DFT results

orthorhombic yttrium monoaluminate / diffusion Monte Carlo on cohesion (with LDA's fixed nodes, against r2SCAN) / DMC correction to the cohesive energy 0.01 eV/atom